DFT results

| formula | space group | system | theory | remark | result |
|---|---|---|---|---|---|
| tetragonal LaScZn$_{2}$ intermetallic | P4/mmm, No. 123 | - | HSE | without LO-TO splitting | ω$_{max}$(Γ) 189 1/cm |
| orthorhombic BaSn intermetallic | Cmcm, No. 63 | - | r²SCAN | - | real permittivity ε′ at 633 nm 8.9; imaginary part of the dielectric function at 633 nm 16 |
| hexagonal Ni | P6$_{3}$/mmc, No. 194 | - | r²SCAN | - | Fermi-level DOS projected onto Ni 3d orbitals (per eV per Ni atom) 1.22 |
| tetragonal lanthanum palladium aluminum germanide (La$_{2}$PdAl$_{4}$Ge$_{2}$) | I4/mmm, No. 139 | - | r²SCAN | - | unscreened free-carrier plasma energy ħω_p 3.67 eV; minimum Drude plasma frequency over polarization directions 1.96 eV; lowest plasmon energy ħω_pl 14.40 eV; absorptance averaged over the solar spectrum in the opaque limit 49 %; visible transmittance T$_{vis}$ at a film thickness of 10 nm 28 %; hyperbolic spectral bandwidth Δ(ħω) 0.12 eV |
| orthorhombic InLiTeS | I2$_{1}$2$_{1}$2$_{1}$, No. 24 | - | strained cells' levels (r2SCAN, without spin-orbit coupling) | - | deformation potential E$_{def}$ of the valence band 1.4 eV |
| cubic lutetium copper oxide (LuCuO$_{3}$) | Pm-3m, No. 221 | at the lattice parameters of LaCuO$_{3}$ | r²SCAN | - | calculated band gap E$_{g}$ 0.00 eV |
| monoclinic sodium strontium chromium fluoride (NaSr$_{2}$CrF$_{8}$) | P2$_{1}$/c, No. 14 | - | r2SCAN+U | - | minimum chromium–fluorine bond distance d$_{min}$ 1.89 angstrom; minimum sodium–fluorine bond distance d$_{min}$ 2.22 angstrom; minimum strontium–fluorine bond distance d$_{min}$ 2.40 angstrom |
| rhombohedral Fe$_{4}$GeO$_{8}$(11-20) surface | R3m, No. 160 | - | r²SCAN | - | specific surface energy 1.14 J/m2 |
| Nb13V3 | Amm2 | - | r²SCAN | - | mean Bader basin volume V$_{Bader}$ of Nb 18.1 Å^3; mean Bader basin volume V$_{Bader}$ of V 14.4 Å^3 |
| tetragonal potassium sodium technetium oxide (KNaTc$_{2}$O$_{6}$) | P4/mmm, No. 123 | - | HSE | - | calculated band gap E$_{g}$ 0.00 eV |
| monoclinic AuTeCl | P2$_{1}$/c, No. 14 | - | r2SCAN+rVV10 | - | gold 5d occupation number per atom 9.5; occupied Au 5d band center relative to the valence band maximum -4.03 eV; tellurium 5s occupation number per atom 1.9; occupied Te 5s band center relative to the valence band maximum -11.04 eV; tellurium 5p occupation number per atom 4.0; occupied Te 5p band center relative to the valence band maximum -2.69 eV |
| CdI2-type HfTe$_{2}$ | - | - | r2SCAN+rVV10 | - | formation enthalpy -0.98 eV atom⁻¹ |
| rhombohedral SnB$_{2}$TiO$_{6}$ | R-3, No. 148 | - | DFT-LDA | doubtful: it includes the strain energy of another functional's geometry | formation enthalpy -2.70 eV atom⁻¹ |
| monoclinic Sb$_{2}$SiS$_{5}$ | P2$_{1}$/c, No. 14 | - | r2SCAN+rVV10 | - | density 3.34 g/cm³; energy above the lowest-energy combination of other phases 47 meV atom⁻¹; cohesive energy per atom 3.66 eV atom⁻¹ |
| Hf2CoSi2 | C2/m | - | r²SCAN | - | maximum ρλ over the transport axes 63.8 ×10⁻¹⁶ Ω m² |
| I-42d ZnSnSb2(100) on F-43m AgI(100), fit 2 | - | - | r2SCAN+rVV10 with dielectric-dependent hybrid r2SCAN band edges | not checked against measurements | barrier height for holes going from ZnSnSb$_{2}$ to AgI 2.02 eV; barrier height for electrons going from AgI to ZnSnSb$_{2}$ -0.62 eV |
| TiPbO4 | I41md | neutral Ti vacancy, 24-atom cell, from the pure elements | r2SCAN+rVV10 | doubtful: the cell's symmetry or starting geometry may have kept it from a lower structure | energy of formation 16.57 eV |
| YSbSe3 | Cmc21 | - | r²SCAN | - | volume 29.5 Å³ per atom |
| monoclinic calcium zinc fluoride (Ca$_{2}$ZnF$_{6}$) | P2$_{1}$/c, No. 14 | conduction electrons | HSE06 with spin–orbit coupling | - | maximum PF/τ at 300 K 3.2 ×10¹⁰ W/(m K² s); maximum PF/τ at 600 K 8.8 ×10¹⁰ W/(m K² s); maximum PF/τ at 900 K 16 ×10¹⁰ W/(m K² s) |
| orthorhombic ordered ScIn$_{0.5}$Al$_{0.5}$ | Cmmm, No. 65 | - | r²SCAN | - | unscreened free-carrier plasma energy ħω_p 3.83 eV; minimum Drude plasma frequency over polarization directions 3.75 eV; lowest plasmon energy ħω_pl 13.57 eV; absorptance averaged over the solar spectrum in the opaque limit 47 %; visible transmittance T$_{vis}$ at a film thickness of 10 nm 27 %; hyperbolic spectral bandwidth Δ(ħω) 0.00 eV |
| monoclinic C$_{10}$H$_{8}$Br$_{2}$N$_{2}$Pb | C2/c, No. 15 | - | r2SCAN+rVV10 | - | calculated smallest direct band-gap energy E$_{g}$,dir 2.02 eV; calculated band gap with SOC 1.96 eV |
| orthorhombic cesium silver chloride (Cs$_{2}$AgCl$_{3}$) | Pnma, No. 62 | (001)-oriented surface, Cs termination above Cl | r2SCAN+rVV10 | - | out-of-plane displacement of outer cesium atoms (positive away from the slab centre) -0.30 angstrom |
| orthorhombic ordered Sn$_{0.5}$Si$_{0.5}$O$_{2}$ | Pnc2, No. 30 | - | GGA-PBEsol | - | lowest optical phonon frequency at Γ (imaginary shown as negative) 160.5 1/cm; average electronic part of the relative permittivity 4.223; isotropically averaged refractive index n(λ → ∞) 2.055 |
| monoclinic yttrium titanium oxide (Y$_{2}$Ti$_{2}$O$_{7}$) | C2/m, No. 12 | - | HSE | - | calculated smallest direct band-gap energy E$_{g}$,dir 5.74 eV; calculated band gap with SOC 5.66 eV |
| monoclinic CdBiSe$_{2}$I | C2/m, No. 12 | - | r2SCAN+rVV10 | without LO-TO splitting | ω$_{max}$(Γ) 193 1/cm |
| monoclinic ThSe$_{2}$Cl$_{2}$ | C2/m, No. 12 | - | r2SCAN+rVV10 | - | minimum Se–Se interatomic distance 2.37 angstrom; minimum thorium–chlorine bond distance d$_{min}$ 2.78 angstrom |
| tetragonal La$_{4}$PTe$_{3}$ | I4/mmm, No. 139 | - | HSE | doubtful: it includes the strain energy of another functional's geometry | formation enthalpy -1.81 eV atom⁻¹ |
| orthorhombic V$_{6}$SiC$_{4}$ | Cmcm, No. 63 | - | r²SCAN | - | ε″ (interband, 3 eV) 15; ε″ (interband, 5 eV) 11 |
| monoclinic La$_{3}$IrSn$_{3}$ intermetallic | C2/m, No. 12 | - | r²SCAN | - | magnetization M 0.00 μB per atom |
| orthorhombic DyBO$_{3}$ | Pnma, No. 62 | - | HSE | 4f levels left out | calculated smallest direct band-gap energy E$_{g}$,dir 6.63 eV |
| Mg3Zn3S2Se4 | Cm | +2% uniaxial strain along [010], other dimensions held | HSE | - | lowest optical phonon frequency at Γ (imaginary shown as negative) 56.19 1/cm |
| orthorhombic yttrium zirconium boride (YZrB$_{4}$) | Immm, No. 71 | - | r²SCAN | - | reflectance at 450 nm 44 %; reflectance at 550 nm 44 %; reflectance at 633 nm 39 %; reflectance at 650 nm 39 % |